Simulation summary

- BaIrSnO6 (P312): hybrid DFT (HSE06) (remark: another spin order may be lower) magnetic moment 3.00 μB per formula unit
- Mn4CrB3O10 (Cm): PBE+U (remark: another spin order may be lower) total spin moment 3.01 μB per formula unit
- Sr7HgTe7 (P4/nmm): DFT (r2SCAN) total spin moment 0.00 μB/formula unit
- BaVF6 (R-3): r2SCAN+SOC (remark: another spin order may be lower) magnetic moment per formula unit 1.00 μB